Calculated properties

Within DD-RSH-CAM, Sc$_{2}$O$_{3}$ (scandium sesquioxide) (R$\bar{3}$c) is found to have a calculated E$_{g}$^dir − E$_{g}$ (DD-RSH-CAM) of 0.17 eV.
La$_{6}$SbP$_{3}$S$_{2}$ (C2/m) was studied in r2SCAN+rVV10, where its DOS(E$_{F}$) equals 0.32 per eV per atom.
Within r2SCAN+rVV10, HgLiCl$_{3}$ (Cmc2$_{1}$) is found to have a formation energy relative to the convex hull of 46 meV per atom, a cohesive energy of 2.57 eV per atom, a crystallographic density D$_{x}$ of 4.42 g/cm³ and a formation energy per atom including spin-orbit coupling of -1.306 eV per atom.
Within r2SCAN+U, CuLi$_{2}$P$_{4}$O$_{12}$ (P$\bar{1}$) is found to have a NN P–O separation of 1.47 Å, a NN Cu–O separation of 1.92 Å and a NN Li–O separation of 1.95 Å.